## Cd2Ge2AsP3 [C2]
r2SCAN results
E above hull: 3 meV atom⁻¹
cohesive energy of the solid: 3.03 eV atom⁻¹
crystal density: 4.83 g/cc

## Na3Sm2DySe6 [C2/m]
r²SCAN+rVV10 results
remark: 4f levels left out
E above hull: 1 meV atom⁻¹
crystal density: 5.41 g/cc

## Na2BaPtH8 [P-3m1]
r2SCAN results
E above hull: 33 meV atom⁻¹
cohesive energy of the solid: 2.83 eV atom⁻¹
crystal density: 4.09 g/cc
formation energy E_f calculated with spin–orbit coupling (SOC): -0.455 eV atom⁻¹

## NaBaAsS3 [P21/c]
r²SCAN+rVV10 results
E above hull: 0.0 meV atom⁻¹
cohesive energy of the solid: 3.93 eV atom⁻¹
crystal density: 3.55 g/cc

## ScVO4 (scandium vanadate) [Cmcm]
r2SCAN results
E above hull: 13 meV atom⁻¹
cohesive energy of the solid: 6.47 eV atom⁻¹
crystal density: 3.40 g/cc
experiment: ScVO4 (I41/amd): density = 3600 kg/m³

## Li2CuPdO4 [P2/m]
r2SCAN results
E above hull: 41 meV atom⁻¹
cohesive energy of the solid: 4.05 eV atom⁻¹
crystal density: 5.44 g/cc

## LiBaInF6 [P-31c]
r2SCAN results
E above hull: 42 meV atom⁻¹
cohesive energy of the solid: 4.61 eV atom⁻¹
crystal density: 4.34 g/cc

## K2Mn(SO4)F3 [Pbcn]
r²SCAN+U results
E above hull: 0.0 meV atom⁻¹
crystal density: 2.88 g/cc
experiment: density = 2.87 g/cm³ (single crystal, X-ray density)

## CuGaI4 [I-4]
r²SCAN+rVV10 results
E above hull: 0.0 meV atom⁻¹
cohesive energy of the solid: 2.62 eV atom⁻¹
crystal density: 5.04 g/cc
formation energy E_f calculated with spin–orbit coupling (SOC): -0.440 eV atom⁻¹

## LiTlInI3 [P2_1/m]
r²SCAN+rVV10 results
E above hull: 49 meV atom⁻¹
cohesive energy of the solid: 2.65 eV atom⁻¹
crystal density: 4.88 g/cc
formation energy E_f calculated with spin–orbit coupling (SOC): -0.782 eV atom⁻¹

## FrFeCr2O8 [P-3]
r²SCAN+U results
E above hull: 0.0 meV atom⁻¹
crystal density: 4.10 g/cc
formation energy E_f calculated with spin–orbit coupling (SOC): -1.802 eV atom⁻¹

## Ba2CrCl6 [P21/c]
r²SCAN+U+rVV10 results
E above hull: 1 meV atom⁻¹
crystal density: 3.60 g/cc